At the r2SCAN+rVV10 level, C17H9ClN2O2 (space group P-1) shows a NN C–H separation of 1.08 Å, a NN C–O separation of 1.21 Å, a NN C–N separation of 1.32 Å, a smallest carbon–carbon separation d_min of 1.37 Å and a NN C–Cl separation of 1.74 Å. According to PBEsol, BaPt2As (space group I-42d) has a lowest zone-center optical phonon frequency (negative if imaginary) of 11.56 cm-1. At the LDA level, SrCaSn (space group F-43m) shows a lowest zone-center optical phonon frequency (negative if imaginary) of 124.7 cm-1. At the MACE-MPA-0 (machine-learned potential) level, a zinc substitutional on copper (ZnCu) in Cu2HgGeSSe3 (space group Cm) (1/8 substitution) shows a ΔE_sub of -0.52 eV. According to r2SCAN, HoRu2Ge2 (space group I4/mmm) has a shear modulus of 65.3 GPa, an E of 171 GPa, a negative ratio of transverse to axial strain of 0.31, a crystal density of 9.74 g/cc, a bulk modulus B of 151 GPa and a universal anisotropy index (5G_V/GR + KV/KR − 6) of 0.18. At the PBEsol+SOC level, Fe3Ir (space group P4/mmm) shows a N(E) within ~0.2 eV of EF of 0.779 states/eV per atom, a largest atomic spin magnetic moment of 2.665 μ_B and a highest atom-resolved orbital moment mL in absolute value of 0.101 μ_B. According to r2SCAN, GdB2C2 (space group P4/mbm) has an absolute value of the nuclear quadrupole coupling constant of boron of 1.48 MHz, a highest nuclear quadrupole resonance frequency of boron of 0.747 MHz, an electric field gradient (EFG) Vzz at carbon nuclei of 1.96 ×10²¹ V/m² and a C-site field-gradient asymmetry parameter of 0.16. According to r2SCAN, ErNiSi2 (space group Cmcm) has a DOS(EF) of 0.33 per eV per atom. At the r2SCAN level, Ag2BiTeO6 (space group R-3) shows a μ_0M_s of 0.062 T and a spin polarisation at the Fermi level of -14 %. According to r2SCAN+rVV10, NaCu2ThCl8 (space group P-1) has an energy above the ground-state hull of 62 meV per atom, a cohesive energy Ec of 3.87 eV atom⁻¹, a crystal density of 3.60 g/cc and an energy of formation including the spin-orbit interaction of -1.687 eV atom⁻¹. According to HSE06 + SOC, Zn0.3125Cd0.6875Se/MgSe0.875Te0.125 on InP(001) has a conduction band offset of MgSe0.875Te0.125 with respect to Zn0.3125Cd0.6875Se of 1.06 eV, a valence band offset of Zn0.3125Cd0.6875Se with respect to MgSe0.875Te0.125 of 0.423 eV, a calculated band gap Eg of Zn0.3125Cd0.6875Se of 1.56 eV and a calculated band gap Eg of MgSe0.875Te0.125 of 3.04 eV. According to r2SCAN with HSE06 band edges, N on O's site in La2Si2O7 (space group C2/m) (site 2c at 0 0 0.5) has a number of unpaired electrons in the +1 charge state of 2, a number of unpaired electrons in the 0 charge state of 1 and a number of unpaired electrons in the -1 charge state of 0.00. According to r2SCAN, Na2Cu2TeSe (space group P-6m2) has a NN Cu–Se separation of 2.46 Å, a NN Cu–Te separation of 2.46 Å and a NN Na–Se separation of 3.17 Å. At the r2SCAN+U level, CaV(BO3)2 (space group P-1) shows an elastic tensor component C44 of 49.1 GPa, an elastic tensor component C55 of 48.9 GPa, an elastic tensor component C66 of 79.7 GPa, an elastic tensor component C14 of 23.0 GPa, an elastic tensor component C15 of 17.0 GPa and an elastic tensor component C16 of -23.6 GPa. At the r2SCAN+rVV10 with HSE06 band edges level, Pnma LaGaO3(001) on R-3m NaInS2(10-14), fit 2 shows a valence band offset of LaGaO3 with respect to NaInS2 of -1.44 eV and a conduction band offset of LaGaO3 with respect to NaInS2 of 1.26 eV. According to r2SCAN, TiTaNbAl5 (space group P4/mmm) has an enthalpy of formation of -0.39 eV atom⁻¹.